{"compound": "Pb3SnSe4", "space_group": "I4/mmm", "system": "(100) surface, 6.1 Å film", "method": "HISS", "remark": "doubtful: it includes the strain energy of another functional's geometry", "specific surface energy [J/m²]": 0.10}